DFT results

As measured, LaP (Fm-3m) has a = 6.02 Å (cubic). At the vdW-DF2 level, rock-salt LaP [Fm-3m] shows a cell parameter a of 6.193 Å.